Simulation summary

When TiTaCo6 (No. 123) is calculated with PET-OMat-S (machine-learned potential), the volume of the conventional unit cell is 93.77 Å³ and the number of atoms in the cell is 8. We ran r2SCAN+rVV10 on Y10Os2Br15 (No. 2) and found that its conventional cell volume (Z = 1) is 814.3 Å³.